{"formula": "C6H6CuIN2O", "sg": "No. 14", "xc": "r2SCAN+rVV10", "hole mass (along b) [m_e]": 0.45, "hole mass (along c) [m_e]": 14}